DFT results

Compound, Space group, Theory, Result
SnOsS, Pmn2₁, DFT-r2SCAN, volume 18.2 Å³ per atom
Rb₂KTlCl₄, R3m, r²SCAN+rVV10, net moment 0.00 μB per atom
LaPdPb, P6̄2m, DFT-r2SCAN, plasma energy in r2SCAN 2.16 eV; resistivity at 300 K of a square wire 8 nm wide in r2SCAN 50.2 μΩ cm; phonon-limited resistivity at 77 K by Ziman's formula in r2SCAN 11.51 μΩ cm; rise of the phonon-limited resistivity with temperature at 300 K in r2SCAN 0.34 % per K; Drude lifetime of the electrons at 300 K 19.8 fs; ratio of the highest to the lowest resistivity by direction in r2SCAN 1.69
KSc₂InS₄, P2/m, r²SCAN+rVV10, density 3.44 g/cm³; energy above competing phases 29 meV/atom; cohesive energy 4.81 eV/atom
Cr₃WO₅N, P1, r²SCAN+U, energy of formation -1.85 eV per atom
Ti2SiSb, P63/mmc, DFT-r2SCAN, energy of formation -0.56 eV per atom
LuRhSn, P6̄2m, DFT-r2SCAN, density 10.93 g/cm³; energy above competing phases -51 meV/atom; cohesive energy 5.23 eV/atom; states at Fermi level 0.53 per eV per atom
YNi₄P₂, P4₂/mnm, r²SCAN+rVV10, density 7.25 g/cm³; cohesive energy 5.31 eV/atom; states at Fermi level 0.71 per eV per atom